Computed values

* sodium lithium zinc oxide (NaLiZn3O4) in Cm: r²SCAN shifted to the HSE06 gap direct optical absorption onset E_onset at 1 μm⁻¹ 3.15 eV, computed E_onset − E_g 0.02 eV, direct optical absorption onset E_onset at 10 μm⁻¹ 3.83 eV, direct absorption coefficient at 589 nm 0.00 per μm, ideal solar cell efficiency η (thickness L = 0.5 μm, direct absorption) 3.1 %
* Na5Pr4Si4O16F in I-4: r²SCAN shifted to the HSE06 gap (remark: 4f levels left out) direct optical absorption onset E_onset at 1 μm⁻¹ 6.62 eV, computed E_onset − E_g 0.38 eV, direct optical absorption onset E_onset at 10 μm⁻¹ 7.32 eV, direct absorption coefficient at 589 nm 0.00 per μm, ideal solar cell efficiency η (thickness L = 0.5 μm, direct absorption) 0.0 %
* Y2(CO3)2(C2O4)·2H2O in Cmcm: r²SCAN+rVV10 shifted to the HSE06 gap direct optical absorption onset E_onset at 1 μm⁻¹ 5.94 eV, computed E_onset − E_g 0.53 eV, direct optical absorption onset E_onset at 10 μm⁻¹ 6.59 eV, direct absorption coefficient at 589 nm 0.00 per μm, ideal solar cell efficiency η (thickness L = 0.5 μm, direct absorption) 0.0 %
* rubidium chromium plutonium oxide (RbCrPuO6) in P21: r²SCAN shifted to the HSE06 gap direct optical absorption onset E_onset at 1 μm⁻¹ 3.10 eV, computed E_onset − E_g 0.04 eV, direct optical absorption onset E_onset at 10 μm⁻¹ 3.39 eV, direct absorption coefficient at 589 nm 0.00 per μm, ideal solar cell efficiency η (thickness L = 0.5 μm, direct absorption) 3.5 %
* AsPO4 in Pnma: r²SCAN+rVV10 shifted to the HSE06 gap direct optical absorption onset E_onset at 1 μm⁻¹ 6.61 eV, computed E_onset − E_g 0.12 eV, direct optical absorption onset E_onset at 10 μm⁻¹ 6.73 eV, direct absorption coefficient at 589 nm 0.00 per μm, ideal solar cell efficiency η (thickness L = 0.5 μm, direct absorption) 0.0 %
* sodium thallium magnesium chloride (Na3Tl3MgCl8) in R-3m: r²SCAN+rVV10 shifted to the HSE06 gap direct optical absorption onset E_onset at 1 μm⁻¹ 4.63 eV, computed E_onset − E_g 0.85 eV, direct optical absorption onset E_onset at 10 μm⁻¹ 4.75 eV, direct absorption coefficient at 589 nm 0.00 per μm, ideal solar cell efficiency η (thickness L = 0.5 μm, direct absorption) 0.0 %
* Na4WO2N2 in P-1: r²SCAN shifted to the HSE06 gap direct optical absorption onset E_onset at 1 μm⁻¹ 3.59 eV, computed E_onset − E_g 0.32 eV, direct optical absorption onset E_onset at 10 μm⁻¹ 4.50 eV, direct absorption coefficient at 589 nm 0.00 per μm, ideal solar cell efficiency η (thickness L = 0.5 μm, direct absorption) 1.0 %
* LaHBr2 in P63/mmc: r²SCAN+rVV10 shifted to the HSE06 gap direct optical absorption onset E_onset at 1 μm⁻¹ 4.97 eV, computed E_onset − E_g 0.07 eV, direct optical absorption onset E_onset at 10 μm⁻¹ 5.17 eV, direct absorption coefficient at 589 nm 0.00 per μm, ideal solar cell efficiency η (thickness L = 0.5 μm, direct absorption) 0.0 %